Calculated properties

* trigonal Na2BaMn(PO4)2 in P-3m1, #164: r²SCAN+U energy above hull (E_hull) 2 meV atom⁻¹, density 3.97 g/cm³
* (20-21)-oriented hexagonal TiPd3 surface in P63/mmc, #194: r2SCAN specific surface energy 1.92 J/m²
* (100)-oriented tetragonal ZnAl surface in P4/nmm, #129, film thickness 12.7 Å: HSE06 (remark: doubtful: it includes the strain energy of another functional's geometry) specific surface energy 0.95 J/m²
* MnUSe3 in Cmcm: r2SCAN stiffness coefficient c11 139 GPa, stiffness coefficient c12 42.1 GPa, stiffness coefficient c13 53.5 GPa, stiffness coefficient c22 90.6 GPa, stiffness coefficient c23 53.8 GPa, stiffness coefficient c33 129 GPa
* UB4O8 in C2/c: r²SCAN+U U-site μ_spin magnitude (incl. SOC) 1.65 μB, total spin magnetization with SOC 1.91 μB per formula unit
* tetragonal Pd14AgSn in P4/mmm, #123: r2SCAN mean Bader effective charge QB of Pd -0.08 e, mean Bader effective charge QB of Ag 0.15 e, mean Bader effective charge QB of Sn 0.93 e
* AgO in P42/mmc, double counting: following, kelvin: 600: r²SCAN+DMFT at 600 K magnetic-ion contribution to the states at the poorer edge of the DMFT gap (0 if there is no gap or a wide band sets it) 0.00 %
* orthorhombic RbNiPaSe3 in Cmcm, #63: r²SCAN+rVV10 shifted to the HSE06 gap refractive index n along [100] at λ = 589 nm 3.56, real part of the refractive index for E ∥ b at 589 nm 2.88, nc(589 nm) 4.20
* Ag2InGaSe4 in I-4, holes: r²SCAN+SOC (remark: The undoped crystal's own electrons and holes change the coefficient by 10 μV/K or more up to 10¹⁸ per cm³ at 600 K and up to 10¹⁹ at 900 K, and the second set's often at heavier doping and lower temperature too. Those values, of which some even have their sign reversed, hang on the gap, and on giving electrons and holes the same relaxation time. r2SCAN usually makes a gap too narrow. HSE06 gives these bands a gap of 1.15 eV) Seebeck coefficient at 900 K and a carrier concentration of 1e+18 cm⁻³ -66 μV/K, Seebeck coefficient at 900 K and a carrier concentration of 1e+19 cm⁻³ 467 μV/K, Seebeck coefficient at 900 K and a carrier concentration of 1e+20 cm⁻³ 311 μV/K, Seebeck coefficient at 900 K and a carrier concentration of 1e+21 cm⁻³ 148 μV/K
* V2O3 in C2/c: r²SCAN+U density 4.91 g/cm³, decomposition energy (negative if stable) -47 meV atom⁻¹; vs observed: V2O3 (corundum, R-3c): density = 4.87 g/cm³ (given as specific gravity)
* O66.67Ti33.33 glass, interstitial O, arithmetic mean over sites: HSE06 (remark: this method failed its lab check; a learned potential made the glass) charge-state transition level (0/2-) referenced to the VBM 2.22 eV, charge-state transition level (0/2-) under the CBM 2.03 eV
* monoclinic MnAuF6 in C2/c, #15: r²SCAN+U mean Bader atomic volume of manganese 6.4 Å^3, mean Bader atomic volume of gold 18.4 Å^3, mean Bader atomic volume of fluorine 13.8 Å^3
* trigonal GaIn2Sb3 in P3m1, #156: PET-OMAD-S (machine-learned potential) elastic stiffness c44 19.48 GPa, ν_VRH 0.285, calculated Vickers hardness (empirical relation) 3.282 GPa, longitudinal sound velocity vl (polycrystalline) 3.578 km s⁻¹, S-wave velocity of the polycrystalline material 1.961 km s⁻¹, Debye temperature from elastic constants 203.9 K
* (11-20)-oriented rhombohedral Sc4NiCu2Ga surface in R-3m, #166, film thickness 9.1 Å: HSE06 electron work function 3.61 eV
* TiVMo2O6 in R3, +1.2% biaxial strain in the (0001) plane: PET-OMat-S (machine-learned potential) lowest optical phonon frequency at Γ (imaginary shown as negative) 168.2 cm-1
* Ca4SeS3 in Pm-3m: r2SCAN net magnetic moment μ 0.00 μB/atom
* wurtzite aluminum nitride in P63mc, #186, C-Zr pair (C_N–Zr_Al): HSE06 (remark: C_N–Zr_Al(+4) may not be converged) charge-state transition level (4+/3+) referenced to the VBM 0.01 eV, charge-state transition level (4+/3+) under the CBM 5.58 eV
* monoclinic NaLi(NO3)2 in C2/c, #15: r²SCAN shifted to the HSE06 gap refractive index at 589 nm at 25° to the c axis 1.37, real part of the refractive index for E ∥ b at 589 nm 1.73, n (λ = 589 nm, E at 41° to a) 1.74
* cubic Sc2O3 in Ia-3, Zr on Sc's site next to Zr on Sc's site: HSE06 binding energy (isolated defects minus complex) for Zr_Sc^{•} + Zr_Sc^{•} → (Zr_Sc–Zr_Sc)^{••} -0.27 eV, binding energy (isolated defects minus complex) for Zr_Sc′ + Zr_Sc^{•} → (Zr_Sc–Zr_Sc)^{×} 0.69 eV, binding energy (isolated defects minus complex) for Zr_Sc′ + Zr_Sc^{×} → (Zr_Sc–Zr_Sc)′ 0.42 eV, binding energy (isolated defects minus complex) for Zr_Sc′ + Zr_Sc′ → (Zr_Sc–Zr_Sc)′′ 0.00 eV
* AgIn5Se8 (001) [P-42m] covered by silver (100) [Fm-3m]: r²SCAN+rVV10 with HSE06 band edges (remark: this method failed a lab check: a barrier's change between two metals on one substrate) n-SBH -0.202 eV, p-SBH 1.38 eV
* KLiPa2Se5 in I4/mcm: HSE06 theoretical bandgap energy 0.75 eV
* B0.5Si0.5O1.38N0.24 glass: r²SCAN+rVV10 (remark: a learned potential made the glass; the cells have voids) average Z*(B) 2.19 e, average Z*(N) -1.91 e, average Z*(O) -1.63 e, average Z*(Si) 3.26 e
* monoclinic KCuCo3O8 in C2/m, #12: HSE06 theoretical bandgap energy 2.26 eV
* (010)-oriented monoclinic MgHg2Te3 surface in Cc, #9, film thickness 6.9 Å: HISS surface EA 3.57 eV